Al$_5$PAs$_4$ (space group I$\bar{4}$m2, tetragonal) | GFN1-xTB (tight binding) | volume of the conventional unit cell 431.8 Å³ | number of formula units Z 2
MgHf$_2$RuRh$_2$ (space group P4/mmm, tetragonal) | GGA-PBEsol | volume of the conventional unit cell 96.66 Å³ | number of atoms in the cell 6 | volume per atom 16.11 Å³
LiLuF4 (space group I41/a) | WC | volume of the conventional unit cell 277.7 Å³ | number of formula units Z 4
Rb$_4$AuI$_2$Cl (space group P$\bar{1}$, triclinic) | GGA-PBEsol | volume of the conventional unit cell (Z = 2) 695.3 Å³ | volume per atom 43.46 Å³
Ba$_5$Al$_5$Pb (space group P$\bar{6}$m2, hexagonal) | r²SCAN | volume of the conventional unit cell (Z = 1) 360.6 Å³ | volume per atom 32.78 Å³
Zr$_2$Co$_3$Ga$_4$ (space group Fmmm, orthorhombic) | r²SCAN | volume of the conventional unit cell 533.2 Å³ | number of atoms in the cell 36
HgTl2PbCl4 (space group C2/m) | SevenNet-l3i5 (machine-learned potential) (remark: doubtful: it relaxed to a cell whose proportions differ from the given one's by over 8%) | volume of the conventional unit cell 558.1 Å³ | number of atoms in the cell 16
Ag$_4$BaAs$_2$ (space group R$\bar{3}$m, rhombohedral) | r²SCAN | volume of the conventional unit cell (hexagonal axes, 21 atoms) 465.6 Å³ | volume per atom 22.17 Å³
SrLaAg$_2$Sb$_2$ (space group P$\bar{3}$m1, trigonal) | PET-MAD-S 1.6 (machine-learned potential) | volume of the conventional unit cell (6 atoms) 166.9 Å³
Ir3Ga2Al (space group P4/mmm) | PET-OMat-S (machine-learned potential) | volume of the conventional unit cell (Z = 1) 84.61 Å³ | volume per atom 14.10 Å³
ScBi2FeO6 (space group C2/m) | vdW-DF-cx | volume of the conventional unit cell 250.7 Å³ | number of formula units Z 2
α-zirconium (space group P6$_3$/mmc, hexagonal) | PET-OMAD-S (machine-learned potential) | volume of the conventional unit cell 44.92 Å³ | number of atoms in the cell 2
Sr$_2$CoO$_2$Cl$_2$ (space group I4/mmm, tetragonal) | r²SCAN | volume of the conventional unit cell (Z = 2) 248.9 Å³
Ta6W4Al5 (space group Cmmm) | GGA-PBE | volume of the conventional unit cell 493.2 Å³ | number of atoms in the cell 30
KCeON (space group R3m, rhombohedral) | r²SCAN | volume of the conventional unit cell (hexagonal axes, 12 atoms) 213.8 Å³
Cu$_{12}$Al (space group Im$\bar{3}$, cubic) | r²SCAN | volume of the conventional unit cell 311.0 Å³ | number of atoms in the cell 26